| Compound | Space group | Method | Remark | Static dielectric constant | measured |
|---|---|---|---|---|---|
| BiNbO$_{4}$ | Cc, monoclinic | r2SCANh | - | 65.6 | BiNbO4 (phase not stated): static permittivity = 43 (ceramic, at microwave frequency) |
| weberite Sr$_{2}$Sb$_{2}$O$_{7}$ | - | r2SCAN meta-GGA | - | 13.4 | - |
| gugiaite (Ca$_{2}$BeSi$_{2}$O$_{7}$) | - | r2SCAN meta-GGA | - | 8.3 | - |
| Cs$_{2}$Al$_{2}$GeTeO$_{9}$ | P2$_{1}$/m, monoclinic | HSE06 hybrid DFT | - | 7.3 | - |
| MgCdSi$_{2}$As$_{4}$ | I-4, tetragonal | DFT (PBEsol) | doubtful | 14.0 | - |
| columbite-type CaNb$_{2}$O$_{6}$ | - | BLYP | - | 21.8 | static permittivity = 22.8 (298 K, component 11, at 5-500 kHz) |
| Sr$_{2}$LaSbO$_{6}$ | R-3, rhombohedral | r2SCAN meta-GGA | - | 19.6 | Sr2LaSbO6 (cubic): static permittivity = 13.6 (at 1 MHz) |
| Gd$_{2}$NCl$_{3}$ | Pbcn, orthorhombic | r2SCAN and HSE06 | - | 11.6 | - |
| VS$_{2}$ | Fmm2, orthorhombic | r2SCAN+U+rVV10 and PBEsol+U | - | 16.7 | - |
| NaLi2N9 | C2/m | r2SCAN meta-GGA | - | 8.5 | - |
| BeMg$_{3}$S$_{2}$Te$_{2}$ | R3m, rhombohedral | r2SCAN meta-GGA | - | 7.5 | - |
| Al4ZrSiO10 | Amm2 | DFT (PBEsol) | - | 16.2 | - |